trigonal Ti10Ge6C (P-31m) by r²SCAN => average Bader volume per Ti atom 11.0 Å³, average Bader volume per Ge atom 22.1 Å³, average Bader volume per C atom 13.7 Å³